When monoclinic Bi4As2Se3O in Cm is calculated with MACE-MPA-0 (machine-learned potential), the unit cell volume is 557.5 Å³ and the number of formula units Z is 2.

When SrCuO2 in Cmcm is calculated with PBE, the unit cell volume (16 atoms) is 236.9 Å³.

We ran PBEsol on tetragonal Ba2S3 in I4_1md and found that its unit cell volume is 551.0 Å³, its number of formula units Z is 4 and its volume per atom is 27.55 Å³.

We ran PBE on tetragonal HfSiO4 in I-4m2 and found that its unit cell volume is 136.4 Å³ and its number of atoms in the cell is 12.

When trigonal Ge5Si3 in P3m1 is calculated with GFN1-xTB (tight binding), the unit cell volume is 187.6 Å³ and the number of formula units Z is 1.

When tetragonal Ca2MgCrO6 in I4/m is calculated with PBEsol, the unit cell volume is 212.7 Å³, the number of atoms in the cell is 20 and the volume per atom is 10.63 Å³.

When monoclinic Y3Pt2Zn4 in C2/m is calculated with r2SCAN, the unit cell volume (Z = 2) is 355.0 Å³.

When RhPt12Sb3 in P4/mmm is calculated with r2SCAN, the unit cell volume is 261.3 Å³ and the number of formula units Z is 1.

When trigonal HfZr3Pb2As2 in P3m1 is calculated with PBEsol, the unit cell volume is 176.7 Å³ and the number of formula units Z is 1.

When Ta3V3RhNi in R3 is calculated with r2SCAN, the unit cell volume (hexagonal axes) is 355.3 Å³ and the number of formula units Z is 3.

We ran r2SCAN on Ti6CuTe2 in P-62m and found that its unit cell volume is 158.4 Å³ and its number of formula units Z is 1.

We ran r2SCAN on Cd2HgZnTe4 in P3m1 and found that its unit cell volume is 268.8 Å³ and its number of formula units Z is 1.

When orthorhombic ZrCuGe in Pnma is calculated with PBE, the unit cell volume (12 atoms) is 196.7 Å³ and the volume per atom is 16.39 Å³.

When double perovskite Ba2NiMoO6 is calculated with HSE06, the unit cell volume is 520.0 Å³ and the number of formula units Z is 4.

We ran PBE on orthorhombic TbNiSi2 in Cmcm and found that its unit cell volume (16 atoms) is 263.0 Å³ and its volume per atom is 16.44 Å³.

When tetragonal Sc8ZrN9 in I4/mmm is calculated with r2SCAN, the unit cell volume (Z = 2) is 411.5 Å³.

When A15 Mo3Ga is calculated with PBE, the unit cell volume is 122.4 Å³ and the number of formula units Z is 2.

We ran PBEsol on Ag2PO4 in Fddd and found that its unit cell volume is 734.1 Å³, its number of atoms in the cell is 56 and its volume per atom is 13.11 Å³.

We ran r2SCAN on orthorhombic CsTaTe3 in Ima2 and found that its unit cell volume is 780.0 Å³ and its number of formula units Z is 4.

We ran r²SCAN+rVV10 on double half-Heusler Ti2Ni2InSb and found that its unit cell volume (24 atoms) is 407.6 Å³ and its volume per atom is 16.98 Å³.

We ran r2SCAN on orthorhombic ScMg4NbRh4 in Cmmm and found that its unit cell volume (Z = 2) is 334.0 Å³ and its volume per atom is 16.70 Å³.

We ran r2SCAN on cubic Mg6In2N in Fm-3m and found that its unit cell volume is 685.7 Å³ and its number of atoms in the cell is 36.

When trigonal Li2CeP2 in P-3m1 is calculated with r2SCAN, the unit cell volume is 99.35 Å³ and the number of atoms in the cell is 5.

When trigonal Sr3ZrAl2O9 in P-3m1 is calculated with HSE06, the unit cell volume is 178.9 Å³, the number of atoms in the cell is 15 and the volume per atom is 11.93 Å³.